Calculated properties

Crystal & Symmetry & Case & Functional & Calculated band gap [eV] \\
\hline
monoclinic NaBiHf₂O₆ & C2/m, #12 & on the lattice of NaBiTi2O6 & TASK & 4.25 \\
triclinic C₇H₁₄Cl₂N₄O₂Zn & P1̄, #2 & - & HSE06 & 5.76 \\